Computed values

When MgCuGa in P-62m is calculated with r2SCAN, the upper edge of the occupied d band is -2.74 eV.